First-principles data

- GaNi₅P₂ (Immm, #71): r²SCAN energy above hull 59 meV/atom, cohesive energy 4.55 eV/atom, states at Fermi level 0.55 per eV per atom, unenhanced Sommerfeld coefficient 10.48 mJ/(mol K²), density 7.49 g/cm³
- Y4PdAg (F-43m): r²SCAN energy above hull 3 meV/atom, cohesive energy 4.33 eV/atom, states at Fermi level 0.84 per eV per atom, unenhanced Sommerfeld coefficient 11.88 mJ/(mol K²), density 6.05 g/cm³
- Y2Ni2Zn15 (R-3m): r²SCAN energy above hull 58 meV/atom, cohesive energy 2.36 eV/atom, states at Fermi level 0.45 per eV per atom, unenhanced Sommerfeld coefficient 20.1 mJ/(mol K²), density 7.43 g/cm³
- NiCa₃Ba (Pm3̄m, #221): r²SCAN energy above hull 40 meV/atom, cohesive energy 2.60 eV/atom, states at Fermi level 0.59 per eV per atom, unenhanced Sommerfeld coefficient 6.90 mJ/(mol K²), density 2.81 g/cm³
- ordered HgTe₀.₂₅Se₀.₂₅S₀.₅ (I4̄2m, #121): r²SCAN+rVV10 energy above hull 45 meV/atom, cohesive energy 1.97 eV/atom, states at Fermi level 0.006 per eV per atom, unenhanced Sommerfeld coefficient 0.030 mJ/(mol K²), density 7.79 g/cm³, formation energy with spin-orbit coupling -0.192 eV/atom
- MnCl₃F₄ (P1̄, #2): r²SCAN+rVV10 energy above hull 28 meV/atom, cohesive energy 3.05 eV/atom, states at Fermi level 0.30 per eV per atom, unenhanced Sommerfeld coefficient 5.68 mJ/(mol K²), density 2.71 g/cm³
- Al₆Ag₅La₃ (Pmmn, #59): r²SCAN energy above hull 66 meV/atom, cohesive energy 3.76 eV/atom, states at Fermi level 0.50 per eV per atom, unenhanced Sommerfeld coefficient 16.5 mJ/(mol K²), density 6.25 g/cm³
- IrRhNiFe (Pmm2, #25): r²SCAN energy above hull 54 meV/atom, cohesive energy 5.55 eV/atom, states at Fermi level 0.67 per eV per atom, unenhanced Sommerfeld coefficient 6.36 mJ/(mol K²), density 13.32 g/cm³, formation energy with spin-orbit coupling -0.080 eV/atom